Simulation summary

When CaLaRh2N2 in P-4m2 is calculated with DFT (r2SCAN), the convex hull distance ΔE<sub>hull</sub> is 0.0 meV per atom, the cohesive energy is 5.29 eV per atom, the D(E<sub>F</sub>) is 0.34 per eV per atom, the bare linear specific-heat coefficient γ<sub>b</sub> is 4.80 mJ/(mol K²) and the ρ is 6.67 g/cm³.

When Zr<sub>2</sub>Ni<sub>2</sub>Rh in #127 is calculated with DFT (r2SCAN), the convex hull distance ΔE<sub>hull</sub> is 67 meV per atom, the cohesive energy is 5.77 eV per atom, the D(E<sub>F</sub>) is 0.83 per eV per atom, the bare linear specific-heat coefficient γ<sub>b</sub> is 9.85 mJ/(mol K²) and the ρ is 8.60 g/cm³.

We ran DFT (r2SCAN) on Co8IrS8 in Fm-3m and found that its convex hull distance ΔE<sub>hull</sub> is 29 meV per atom, its cohesive energy is 4.49 eV per atom, its D(E<sub>F</sub>) is 0.28 per eV per atom, its bare linear specific-heat coefficient γ<sub>b</sub> is 11.2 mJ/(mol K²), its ρ is 6.46 g/cm³ and its SOC-corrected formation energy is -0.450 eV per atom.

We ran DFT (r2SCAN) on La<sub>3</sub>NiGa<sub>8</sub>Al<sub>2</sub> in #47 and found that its convex hull distance ΔE<sub>hull</sub> is 18 meV per atom, its cohesive energy is 3.99 eV per atom, its D(E<sub>F</sub>) is 0.26 per eV per atom, its bare linear specific-heat coefficient γ<sub>b</sub> is 8.5 mJ/(mol K²) and its ρ is 6.34 g/cm³.

When Sc<sub>6</sub>NiIn<sub>2</sub> in #189 is calculated with DFT (r2SCAN), the convex hull distance ΔE<sub>hull</sub> is 11 meV per atom, the cohesive energy is 4.17 eV per atom, the D(E<sub>F</sub>) is 0.67 per eV per atom, the bare linear specific-heat coefficient γ<sub>b</sub> is 14.22 mJ/(mol K²) and the ρ is 4.64 g/cm³.

When La<sub>2</sub>Rh<sub>2</sub>GeSi in #99 is calculated with DFT (r2SCAN), the convex hull distance ΔE<sub>hull</sub> is 81 meV per atom, the cohesive energy is 5.51 eV per atom, the D(E<sub>F</sub>) is 0.45 per eV per atom, the bare linear specific-heat coefficient γ<sub>b</sub> is 6.42 mJ/(mol K²) and the ρ is 7.44 g/cm³.

We ran DFT (r2SCAN) on EuMgGa<sub>3</sub> in #119 and found that its convex hull distance ΔE<sub>hull</sub> is 0.0 meV per atom, its cohesive energy is 2.98 eV per atom, its D(E<sub>F</sub>) is 0.32 per eV per atom, its bare linear specific-heat coefficient γ<sub>b</sub> is 3.80 mJ/(mol K²) and its ρ is 6.09 g/cm³.

When Y<sub>3</sub>Hf<sub>3</sub>CoTe<sub>2</sub> in #189 is calculated with DFT (r2SCAN), the convex hull distance ΔE<sub>hull</sub> is 117 meV per atom, the cohesive energy is 5.20 eV per atom, the D(E<sub>F</sub>) is 0.78 per eV per atom, the bare linear specific-heat coefficient γ<sub>b</sub> is 16.56 mJ/(mol K²), the ρ is 8.68 g/cm³ and the SOC-corrected formation energy is -0.668 eV per atom.

When Ni8Al2Sn in C2/m is calculated with DFT (r2SCAN), the convex hull distance ΔE<sub>hull</sub> is 82 meV per atom, the cohesive energy is 4.61 eV per atom, the D(E<sub>F</sub>) is 0.76 per eV per atom, the bare linear specific-heat coefficient γ<sub>b</sub> is 19.6 mJ/(mol K²), the ρ is 8.30 g/cm³ and the SOC-corrected formation energy is -0.275 eV per atom.

When Cu<sub>2</sub>Ag<sub>2</sub>Au<sub>5</sub> in #12 is calculated with DFT (r2SCAN), the convex hull distance ΔE<sub>hull</sub> is 50 meV per atom, the cohesive energy is 3.42 eV per atom, the D(E<sub>F</sub>) is 0.27 per eV per atom, the bare linear specific-heat coefficient γ<sub>b</sub> is 5.67 mJ/(mol K²), the ρ is 15.07 g/cm³ and the SOC-corrected formation energy is -0.021 eV per atom.

When Ba2RhIrIn4 in Amm2 is calculated with DFT (r2SCAN), the convex hull distance ΔE<sub>hull</sub> is 19 meV per atom, the cohesive energy is 3.83 eV per atom, the D(E<sub>F</sub>) is 0.45 per eV per atom, the bare linear specific-heat coefficient γ<sub>b</sub> is 8.48 mJ/(mol K²), the ρ is 8.13 g/cm³ and the SOC-corrected formation energy is -0.543 eV per atom.

We ran DFT (r2SCAN) on Sc<sub>6</sub>NiSi<sub>2</sub> in #189 and found that its convex hull distance ΔE<sub>hull</sub> is 50 meV per atom, its cohesive energy is 4.78 eV per atom, its D(E<sub>F</sub>) is 0.66 per eV per atom, its bare linear specific-heat coefficient γ<sub>b</sub> is 13.95 mJ/(mol K²) and its ρ is 3.58 g/cm³.

We ran DFT (r2SCAN) on NbMoRh<sub>6</sub> in #123 and found that its convex hull distance ΔE<sub>hull</sub> is 30 meV per atom, its cohesive energy is 5.98 eV per atom, its D(E<sub>F</sub>) is 0.59 per eV per atom, its bare linear specific-heat coefficient γ<sub>b</sub> is 11.12 mJ/(mol K²) and its ρ is 11.75 g/cm³.

When SmIr<sub>4</sub>B<sub>4</sub> in #86 is calculated with DFT (r2SCAN) (remark: 4f levels left out), the convex hull distance ΔE<sub>hull</sub> is 0.0 meV per atom, the D(E<sub>F</sub>) is 0.25 per eV per atom, the bare linear specific-heat coefficient γ<sub>b</sub> is 5.31 mJ/(mol K²), the ρ is 13.83 g/cm³ and the SOC-corrected formation energy is -0.618 eV per atom.

When La<sub>5</sub>Ir<sub>2</sub> in #15 is calculated with DFT (r2SCAN), the convex hull distance ΔE<sub>hull</sub> is 0.0 meV per atom, the cohesive energy is 5.45 eV per atom, the D(E<sub>F</sub>) is 1.02 per eV per atom, the bare linear specific-heat coefficient γ<sub>b</sub> is 16.87 mJ/(mol K²), the ρ is 8.36 g/cm³ and the SOC-corrected formation energy is -0.596 eV per atom.

We ran DFT (r2SCAN) on Hf2Nb4Al3C3 in C2/c and found that its convex hull distance ΔE<sub>hull</sub> is 34 meV per atom, its cohesive energy is 6.68 eV per atom, its D(E<sub>F</sub>) is 0.31 per eV per atom, its bare linear specific-heat coefficient γ<sub>b</sub> is 8.9 mJ/(mol K²), its ρ is 7.74 g/cm³ and its SOC-corrected formation energy is -0.674 eV per atom.

When Ca<sub>2</sub>ZrRuO<sub>6</sub> in #14 is calculated with DFT (r2SCAN), the convex hull distance ΔE<sub>hull</sub> is 21 meV per atom, the cohesive energy is 6.13 eV per atom, the D(E<sub>F</sub>) is 0.10 per eV per atom, the bare linear specific-heat coefficient γ<sub>b</sub> is 2.4 mJ/(mol K²) and the ρ is 5.04 g/cm³.

We ran DFT (r2SCAN) on Ru5CuGa6 in Immm and found that its convex hull distance ΔE<sub>hull</sub> is 0.0 meV per atom, its cohesive energy is 4.71 eV per atom, its D(E<sub>F</sub>) is 0.34 per eV per atom, its bare linear specific-heat coefficient γ<sub>b</sub> is 9.7 mJ/(mol K²) and its ρ is 10.17 g/cm³.

We ran r2SCAN+rVV10 on BaSr<sub>3</sub>Ni in #31 and found that its convex hull distance ΔE<sub>hull</sub> is 56 meV per atom, its cohesive energy is 2.55 eV per atom, its D(E<sub>F</sub>) is 0.62 per eV per atom, its bare linear specific-heat coefficient γ<sub>b</sub> is 7.35 mJ/(mol K²) and its ρ is 3.38 g/cm³.

When RhPtGaAl in #99 is calculated with DFT (r2SCAN), the convex hull distance ΔE<sub>hull</sub> is 104 meV per atom, the cohesive energy is 5.22 eV per atom, the D(E<sub>F</sub>) is 0.38 per eV per atom, the bare linear specific-heat coefficient γ<sub>b</sub> is 3.60 mJ/(mol K²), the ρ is 11.72 g/cm³ and the SOC-corrected formation energy is -0.814 eV per atom.

When CaYCuAs2 in P63mc is calculated with DFT (r2SCAN), the convex hull distance ΔE<sub>hull</sub> is 25 meV per atom, the cohesive energy is 4.44 eV per atom, the D(E<sub>F</sub>) is 0.02 per eV per atom, the bare linear specific-heat coefficient γ<sub>b</sub> is 0.25 mJ/(mol K²) and the ρ is 5.19 g/cm³.

When Ti<sub>3</sub>GaAl<sub>2</sub> in #65 is calculated with DFT (r2SCAN), the convex hull distance ΔE<sub>hull</sub> is 9 meV per atom, the cohesive energy is 4.48 eV per atom, the D(E<sub>F</sub>) is 0.73 per eV per atom, the bare linear specific-heat coefficient γ<sub>b</sub> is 10.38 mJ/(mol K²) and the ρ is 4.67 g/cm³.

We ran DFT (r2SCAN) on Ba<sub>7</sub>La in #225 and found that its convex hull distance ΔE<sub>hull</sub> is 79 meV per atom, its cohesive energy is 2.19 eV per atom, its D(E<sub>F</sub>) is 0.97 per eV per atom, its bare linear specific-heat coefficient γ<sub>b</sub> is 18.40 mJ/(mol K²) and its ρ is 3.71 g/cm³.

We ran DFT (r2SCAN) on SrSn<sub>2</sub> in #227 and found that its convex hull distance ΔE<sub>hull</sub> is 143 meV per atom, its cohesive energy is 3.23 eV per atom, its D(E<sub>F</sub>) is 0.30 per eV per atom, its bare linear specific-heat coefficient γ<sub>b</sub> is 2.13 mJ/(mol K²), its ρ is 5.93 g/cm³ and its SOC-corrected formation energy is -0.459 eV per atom.